DFT results

## ordered In0.75Ga0.25N [Cm], (10-1) surface plane
r2SCAN+rVV10 results
surface energy σ: 1.67 J m⁻²